Calculated properties

- TaWTe4 in P-6m2: rev-vdW-DF2 unit cell volume 157.1 Å³, number of atoms in the cell 6, volume per atom 26.19 Å³
- TlGeVI₆ in #149: r²SCAN+U+rVV10 unit cell volume 344.2 Å³, number of atoms in the cell 9
- InBAs₂ in #160: PET-OMAD-S (machine-learned potential) unit cell volume (hexagonal axes) 244.1 Å³, number of atoms in the cell 12, volume per atom 20.35 Å³
- GeTiS₂Te₂ in #164: vdW-DF-C09 unit cell volume 133.2 Å³, number of formula units Z 1, volume per atom 22.20 Å³
- VNbO₅ in #12: DFT-r2SCAN unit cell volume 361.1 Å³, number of formula units Z 4, volume per atom 12.90 Å³
- KHgBi in #194: DFT-r2SCAN unit cell volume 222.5 Å³, number of atoms in the cell 6
- lead aluminate in #40: DFT-r2SCAN unit cell volume 398.4 Å³, number of atoms in the cell 28
- WMnZn in #40: DFT-PBE unit cell volume 319.6 Å³, number of atoms in the cell 24, volume per atom 13.32 Å³
- β-quartz germanium(IV) oxide: DFT (LDA) unit cell volume (Z = 3) 140.5 Å³, volume per atom 15.61 Å³
- Ni₃Cu₂Al₃ in #2: PET-OMat-S (machine-learned potential) unit cell volume 194.0 Å³, number of formula units Z 2
- Sr₂Ir₂GaSi in #99: DFT-PBEsol unit cell volume 135.1 Å³, number of formula units Z 1
- LaAlPAs in #8: SCAN+rVV10 unit cell volume (16 atoms) 413.9 Å³, volume per atom 25.87 Å³